DFT results

Formula  Space group  Method  Real permittivity ε′ at 633 nm  Optical dielectric constant (imaginary part, 633 nm)
MgInF6  Fm-3m  r²SCAN  1.0  0.02
potassium hafnium telluride (KHf₂Te₄)  C2/m  r²SCAN+rVV10  2.9  4.6